Computed values

Task: estimate the r²SCAN result for Li2Mg2HgCd5 [P4/mmm, #123].
Answer: cell volume V (10 atoms) 195.8 Å³ and volume per atom 19.58 Å³

Q: What does DFT-LDA give for Co3NiSi2 [P21/m]?
A: The cell volume V (12 atoms) is 121.4 Å³ and the volume per atom is 10.11 Å³.

Task: estimate the SevenNet-l3i5 (machine-learned potential) result for RuPt [P-6m2, #187].
Answer: cell volume V 29.71 Å³, number of atoms in the cell 2 and volume per atom 14.85 Å³

Task: estimate the r2SCAN+SOC result for LiScAlBiO6 [R3, #146].
Answer: cell volume V (hexagonal axes) 328.6 Å³, number of atoms in the cell 30 and volume per atom 10.95 Å³

Q: What does HSEsol give for tetragonal BiOI?
A: The cell volume V (Z = 2) is 146.4 Å³.

Q: What does r²SCAN give for Hf15CdSi16 [Cm, #8]?
A: The cell volume V is 1091 Å³, the number of atoms in the cell is 64 and the volume per atom is 17.05 Å³.

Task: estimate the r²SCAN result for Be2Zn4S2TeSe3 [C2, #5].
Answer: cell volume V 494.9 Å³ and number of formula units Z 2

Q: What does GGA-PBEsol give for TiVGeSi3 [C2, #5]?
A: The cell volume V is 163.2 Å³, the number of atoms in the cell is 12 and the volume per atom is 13.60 Å³.

Q: What does TM give for W2B [I4/mcm]?
A: The cell volume V is 146.8 Å³ and the number of formula units Z is 4.

Task: estimate the r²SCAN result for VPdAu [C2/c].
Answer: cell volume V 185.2 Å³ and number of formula units Z 4

Task: estimate the GGA-PBE result for ordered Ga0.5Al0.5Sb [R3m, #160].
Answer: cell volume V (hexagonal axes) 359.9 Å³, number of atoms in the cell 12 and volume per atom 29.99 Å³

Task: estimate the r²SCAN result for Mg2BiPO6 [Cmcm].
Answer: cell volume V (40 atoms) 492.2 Å³ and volume per atom 12.31 Å³